r²SCAN+rVV10 predicts that CsSrCuBr4 in P21/m has a dNN(Cu–Br) of 2.40 Å, a dNN(Sr–Br) of 3.01 Å and a dNN(Cs–Br) of 3.45 Å.

r²SCAN gives RhNi₉Fe₂ in P4/mmm, no. 123 a dNN(Fe–Ni) of 2.48 Å, a Ni–Ni nearest-neighbor distance of 2.48 Å and a dNN(Ni–Rh) of 2.50 Å.